Formula  Symmetry  Method  Result
Ni$_{2}$B  Pnma, orthorhombic  DFT (r2SCAN)  imaginary dielectric function ε$_{2}$ (interband only) at 3 eV 15; imaginary dielectric function ε$_{2}$ (interband only) at 5 eV 9.4
YbAl$_{2}$Ge$_{2}$  P$\bar{3}$m1, trigonal  DFT (r2SCAN)  imaginary dielectric function ε$_{2}$ (interband only) at 0.5 eV 17; imaginary dielectric function ε$_{2}$ (interband only) at 0.75 eV 12; imaginary dielectric function ε$_{2}$ (interband only) at 1 eV 10; imaginary dielectric function ε$_{2}$ (interband only) at 1.25 eV 7.6; imaginary dielectric function ε$_{2}$ (interband only) at 1.5 eV 6.8; imaginary dielectric function ε$_{2}$ (interband only) at 2 eV 12
LaNi$_{4}$Zn$_{2}$  I4/mmm, tetragonal  DFT (r2SCAN)  imaginary dielectric function ε$_{2}$ (interband only) at 3 eV 12; imaginary dielectric function ε$_{2}$ (interband only) at 5 eV 6.5
Sc5TaC4  C2/m  DFT (r2SCAN)  imaginary dielectric function ε$_{2}$ (interband only) at 0.5 eV 33; imaginary dielectric function ε$_{2}$ (interband only) at 0.75 eV 26; imaginary dielectric function ε$_{2}$ (interband only) at 1 eV 19; imaginary dielectric function ε$_{2}$ (interband only) at 1.25 eV 19; imaginary dielectric function ε$_{2}$ (interband only) at 1.5 eV 21; imaginary dielectric function ε$_{2}$ (interband only) at 2 eV 14
ZrRu$_{2}$Zn  P4/mmm, tetragonal  DFT (r2SCAN)  imaginary dielectric function ε$_{2}$ (interband only) at 0.5 eV 65; imaginary dielectric function ε$_{2}$ (interband only) at 0.75 eV 49; imaginary dielectric function ε$_{2}$ (interband only) at 1 eV 34; imaginary dielectric function ε$_{2}$ (interband only) at 1.25 eV 23; imaginary dielectric function ε$_{2}$ (interband only) at 1.5 eV 16; imaginary dielectric function ε$_{2}$ (interband only) at 2 eV 9.3
YAgIn$_{5}$  P4/mmm, tetragonal  DFT (r2SCAN)  imaginary dielectric function ε$_{2}$ (interband only) at 3 eV 13; imaginary dielectric function ε$_{2}$ (interband only) at 5 eV 4.2
MgNi7Sb2  I4/mmm  DFT (r2SCAN)  imaginary dielectric function ε$_{2}$ (interband only) at 3 eV 9.6; imaginary dielectric function ε$_{2}$ (interband only) at 5 eV 7.6
Sc4IrCu2Ga  R-3m  DFT (r2SCAN)  imaginary dielectric function ε$_{2}$ (interband only) at 0.5 eV 74; imaginary dielectric function ε$_{2}$ (interband only) at 0.75 eV 44; imaginary dielectric function ε$_{2}$ (interband only) at 1 eV 25; imaginary dielectric function ε$_{2}$ (interband only) at 1.25 eV 15; imaginary dielectric function ε$_{2}$ (interband only) at 1.5 eV 14; imaginary dielectric function ε$_{2}$ (interband only) at 2 eV 12
SrCaPdCu  Amm2, orthorhombic  DFT (r2SCAN)  imaginary dielectric function ε$_{2}$ (interband only) at 3 eV 6.7; imaginary dielectric function ε$_{2}$ (interband only) at 5 eV 3.5
LaRu$_{2}$CP  Cmcm, orthorhombic  DFT (r2SCAN)  imaginary dielectric function ε$_{2}$ (interband only) at 0.5 eV 41; imaginary dielectric function ε$_{2}$ (interband only) at 0.75 eV 38; imaginary dielectric function ε$_{2}$ (interband only) at 1 eV 33; imaginary dielectric function ε$_{2}$ (interband only) at 1.25 eV 31; imaginary dielectric function ε$_{2}$ (interband only) at 1.5 eV 23; imaginary dielectric function ε$_{2}$ (interband only) at 2 eV 17
MgIrB  P6$_{2}$22, hexagonal  DFT (r2SCAN)  imaginary dielectric function ε$_{2}$ (interband only) at 0.5 eV 56; imaginary dielectric function ε$_{2}$ (interband only) at 0.75 eV 17; imaginary dielectric function ε$_{2}$ (interband only) at 1 eV 11; imaginary dielectric function ε$_{2}$ (interband only) at 1.25 eV 14; imaginary dielectric function ε$_{2}$ (interband only) at 1.5 eV 17; imaginary dielectric function ε$_{2}$ (interband only) at 2 eV 18
Sr$_{2}$Ni$_{4}$GeP$_{3}$  P4mm, tetragonal  DFT (r2SCAN)  imaginary dielectric function ε$_{2}$ (interband only) at 0.5 eV 56; imaginary dielectric function ε$_{2}$ (interband only) at 0.75 eV 32; imaginary dielectric function ε$_{2}$ (interband only) at 1 eV 20; imaginary dielectric function ε$_{2}$ (interband only) at 1.25 eV 14; imaginary dielectric function ε$_{2}$ (interband only) at 1.5 eV 15; imaginary dielectric function ε$_{2}$ (interband only) at 2 eV 7.7
Ca$_{4}$La$_{2}$As$_{3}$O$_{2}$  I4/mmm, tetragonal  DFT (r2SCAN)  imaginary dielectric function ε$_{2}$ (interband only) at 3 eV 6.8; imaginary dielectric function ε$_{2}$ (interband only) at 5 eV 7.9
Hf2Ni2Ir2ZnAl  P-4m2  DFT (r2SCAN)  imaginary dielectric function ε$_{2}$ (interband only) at 0.5 eV 57; imaginary dielectric function ε$_{2}$ (interband only) at 0.75 eV 64; imaginary dielectric function ε$_{2}$ (interband only) at 1 eV 22; imaginary dielectric function ε$_{2}$ (interband only) at 1.25 eV 11; imaginary dielectric function ε$_{2}$ (interband only) at 1.5 eV 11; imaginary dielectric function ε$_{2}$ (interband only) at 2 eV 9.8
Zn$_{4}$Ga$_{5}$Al$_{2}$  C2/m, monoclinic  DFT (r2SCAN)  imaginary dielectric function ε$_{2}$ (interband only) at 0.5 eV 176; imaginary dielectric function ε$_{2}$ (interband only) at 0.75 eV 110; imaginary dielectric function ε$_{2}$ (interband only) at 1 eV 81; imaginary dielectric function ε$_{2}$ (interband only) at 1.25 eV 61; imaginary dielectric function ε$_{2}$ (interband only) at 1.5 eV 50; imaginary dielectric function ε$_{2}$ (interband only) at 2 eV 32
Mg$_{6}$Ir$_{5}$Cu  Cmmm, orthorhombic  DFT (r2SCAN)  imaginary dielectric function ε$_{2}$ (interband only) at 0.5 eV 94; imaginary dielectric function ε$_{2}$ (interband only) at 0.75 eV 47; imaginary dielectric function ε$_{2}$ (interband only) at 1 eV 29; imaginary dielectric function ε$_{2}$ (interband only) at 1.25 eV 19; imaginary dielectric function ε$_{2}$ (interband only) at 1.5 eV 17; imaginary dielectric function ε$_{2}$ (interband only) at 2 eV 14
MgNiRuSn  F$\bar{4}$3m, cubic  DFT (r2SCAN)  imaginary dielectric function ε$_{2}$ (interband only) at 0.5 eV 49; imaginary dielectric function ε$_{2}$ (interband only) at 0.75 eV 32; imaginary dielectric function ε$_{2}$ (interband only) at 1 eV 26; imaginary dielectric function ε$_{2}$ (interband only) at 1.25 eV 22; imaginary dielectric function ε$_{2}$ (interband only) at 1.5 eV 18; imaginary dielectric function ε$_{2}$ (interband only) at 2 eV 13
ordered Hf$_{0.2}$Ti$_{0.8}$Ir  P4/mmm, tetragonal  DFT (r2SCAN)  imaginary dielectric function ε$_{2}$ (interband only) at 0.5 eV 58; imaginary dielectric function ε$_{2}$ (interband only) at 0.75 eV 22; imaginary dielectric function ε$_{2}$ (interband only) at 1 eV 17; imaginary dielectric function ε$_{2}$ (interband only) at 1.25 eV 20; imaginary dielectric function ε$_{2}$ (interband only) at 1.5 eV 20; imaginary dielectric function ε$_{2}$ (interband only) at 2 eV 26
Ta$_{2}$VMn$_{3}$  P4/mmm, tetragonal  DFT (r2SCAN)  imaginary dielectric function ε$_{2}$ (interband only) at 0.5 eV 3.9; imaginary dielectric function ε$_{2}$ (interband only) at 0.75 eV 8.7; imaginary dielectric function ε$_{2}$ (interband only) at 1 eV 17; imaginary dielectric function ε$_{2}$ (interband only) at 1.25 eV 28; imaginary dielectric function ε$_{2}$ (interband only) at 1.5 eV 37; imaginary dielectric function ε$_{2}$ (interband only) at 2 eV 44
Mg$_{2}$NiAu$_{4}$  I4/mmm, tetragonal  DFT (r2SCAN)  imaginary dielectric function ε$_{2}$ (interband only) at 0.5 eV 62; imaginary dielectric function ε$_{2}$ (interband only) at 0.75 eV 86; imaginary dielectric function ε$_{2}$ (interband only) at 1 eV 62; imaginary dielectric function ε$_{2}$ (interband only) at 1.25 eV 37; imaginary dielectric function ε$_{2}$ (interband only) at 1.5 eV 30; imaginary dielectric function ε$_{2}$ (interband only) at 2 eV 26
ScNi$_{6}$Si$_{4}$  P$\bar{6}$m2, hexagonal  DFT (r2SCAN)  imaginary dielectric function ε$_{2}$ (interband only) at 0.5 eV 61; imaginary dielectric function ε$_{2}$ (interband only) at 0.75 eV 46; imaginary dielectric function ε$_{2}$ (interband only) at 1 eV 28; imaginary dielectric function ε$_{2}$ (interband only) at 1.25 eV 22; imaginary dielectric function ε$_{2}$ (interband only) at 1.5 eV 19; imaginary dielectric function ε$_{2}$ (interband only) at 2 eV 19
SrNi2Cu  R-3m  DFT (r2SCAN)  imaginary dielectric function ε$_{2}$ (interband only) at 0.5 eV 17; imaginary dielectric function ε$_{2}$ (interband only) at 0.75 eV 19; imaginary dielectric function ε$_{2}$ (interband only) at 1 eV 18; imaginary dielectric function ε$_{2}$ (interband only) at 1.25 eV 16; imaginary dielectric function ε$_{2}$ (interband only) at 1.5 eV 16; imaginary dielectric function ε$_{2}$ (interband only) at 2 eV 13
TaNi$_{12}$Sn$_{3}$  P4/mmm, tetragonal  DFT (r2SCAN)  imaginary dielectric function ε$_{2}$ (interband only) at 0.5 eV 35; imaginary dielectric function ε$_{2}$ (interband only) at 0.75 eV 64; imaginary dielectric function ε$_{2}$ (interband only) at 1 eV 75; imaginary dielectric function ε$_{2}$ (interband only) at 1.25 eV 60; imaginary dielectric function ε$_{2}$ (interband only) at 1.5 eV 45; imaginary dielectric function ε$_{2}$ (interband only) at 2 eV 22
SrZnGa$_{3}$  I$\bar{4}$m2, tetragonal  DFT (r2SCAN)  imaginary dielectric function ε$_{2}$ (interband only) at 0.5 eV 44; imaginary dielectric function ε$_{2}$ (interband only) at 0.75 eV 24; imaginary dielectric function ε$_{2}$ (interband only) at 1 eV 15; imaginary dielectric function ε$_{2}$ (interband only) at 1.25 eV 18; imaginary dielectric function ε$_{2}$ (interband only) at 1.5 eV 18; imaginary dielectric function ε$_{2}$ (interband only) at 2 eV 29
HfIrCu  Cmcm, orthorhombic  DFT (r2SCAN)  imaginary dielectric function ε$_{2}$ (interband only) at 3 eV 14; imaginary dielectric function ε$_{2}$ (interband only) at 5 eV 9.3
AgTe  C2/m, monoclinic  r2SCAN+rVV10  imaginary dielectric function ε$_{2}$ (interband only) at 3 eV 9.7; imaginary dielectric function ε$_{2}$ (interband only) at 5 eV 8.2
Fe$_{2}$CuGa  P4/mmm, tetragonal  DFT (r2SCAN)  imaginary dielectric function ε$_{2}$ (interband only) at 0.5 eV 43; imaginary dielectric function ε$_{2}$ (interband only) at 0.75 eV 33; imaginary dielectric function ε$_{2}$ (interband only) at 1 eV 28; imaginary dielectric function ε$_{2}$ (interband only) at 1.25 eV 24; imaginary dielectric function ε$_{2}$ (interband only) at 1.5 eV 19; imaginary dielectric function ε$_{2}$ (interband only) at 2 eV 16
AgAuTeSe$_{3}$  P2$_{1}$/m, monoclinic  r2SCAN+rVV10  imaginary dielectric function ε$_{2}$ (interband only) at 0.5 eV 0.03; imaginary dielectric function ε$_{2}$ (interband only) at 0.75 eV 2.3; imaginary dielectric function ε$_{2}$ (interband only) at 1 eV 8.4; imaginary dielectric function ε$_{2}$ (interband only) at 1.25 eV 15; imaginary dielectric function ε$_{2}$ (interband only) at 1.5 eV 21; imaginary dielectric function ε$_{2}$ (interband only) at 2 eV 15
Ta$_{2}$MoRh  Fm$\bar{3}$m, cubic  DFT (r2SCAN)  imaginary dielectric function ε$_{2}$ (interband only) at 0.5 eV 35; imaginary dielectric function ε$_{2}$ (interband only) at 0.75 eV 20; imaginary dielectric function ε$_{2}$ (interband only) at 1 eV 18; imaginary dielectric function ε$_{2}$ (interband only) at 1.25 eV 20; imaginary dielectric function ε$_{2}$ (interband only) at 1.5 eV 29; imaginary dielectric function ε$_{2}$ (interband only) at 2 eV 28
La$_{2}$Pd$_{2}$Si  C2/c, monoclinic  DFT (r2SCAN)  imaginary dielectric function ε$_{2}$ (interband only) at 0.5 eV 44; imaginary dielectric function ε$_{2}$ (interband only) at 0.75 eV 42; imaginary dielectric function ε$_{2}$ (interband only) at 1 eV 43; imaginary dielectric function ε$_{2}$ (interband only) at 1.25 eV 32; imaginary dielectric function ε$_{2}$ (interband only) at 1.5 eV 28; imaginary dielectric function ε$_{2}$ (interband only) at 2 eV 20
SrAg$_{3}$In$_{2}$  P6$_{3}$/mmc, hexagonal  DFT (r2SCAN)  imaginary dielectric function ε$_{2}$ (interband only) at 0.5 eV 43; imaginary dielectric function ε$_{2}$ (interband only) at 0.75 eV 42; imaginary dielectric function ε$_{2}$ (interband only) at 1 eV 25; imaginary dielectric function ε$_{2}$ (interband only) at 1.25 eV 23; imaginary dielectric function ε$_{2}$ (interband only) at 1.5 eV 17; imaginary dielectric function ε$_{2}$ (interband only) at 2 eV 17
BaSrPd4In2  P-6m2  DFT (r2SCAN)  imaginary dielectric function ε$_{2}$ (interband only) at 0.5 eV 49; imaginary dielectric function ε$_{2}$ (interband only) at 0.75 eV 17; imaginary dielectric function ε$_{2}$ (interband only) at 1 eV 9.1; imaginary dielectric function ε$_{2}$ (interband only) at 1.25 eV 5.8; imaginary dielectric function ε$_{2}$ (interband only) at 1.5 eV 4.5; imaginary dielectric function ε$_{2}$ (interband only) at 2 eV 7.4